DFT results

CoTe2 (space group Pnma), start: r²SCAN; G0W0 from r2SCAN; G0W0 quasiparticle lifetime of electrons 2 eV above the Fermi level: 4.3 fs; G₀W₀ IMFP for 2 eV electrons: 1.6 nm; hot-hole lifetime at 2 eV (G0W0): 3.7 fs; inelastic scattering length of holes at 2 eV in the G0W0 approximation: 0.7 nm; G₀W₀ IMFP for 5 eV electrons: 2.2 nm
Pt1 Si2 (space group No. 225); G0W0 from r2SCAN; G0W0 quasiparticle lifetime of electrons 2 eV above the Fermi level: 10.4 fs; G₀W₀ IMFP for 2 eV electrons: 7.8 nm; G₀W₀ IMFP for 5 eV electrons: 2.9 nm; hot-hole lifetime at 2 eV (G0W0): 14.3 fs; inelastic scattering length of holes at 2 eV in the G0W0 approximation: 12.1 nm